DFT results

crystal  space group  theory  isochoric molar heat capacity at 50 K [J/(mol K)]  isochoric molar heat capacity at 100 K [J/(mol K)]  isochoric molar heat capacity at 200 K [J/(mol K)]  isochoric molar heat capacity at 298 K [J/(mol K)]  isochoric molar heat capacity at 600 K [J/(mol K)]  isochoric molar heat capacity at 1000 K [J/(mol K)]
Ba3La2(CO3)5F2  C2/m  DFT-r2SCAN  113  262  386  454  570  626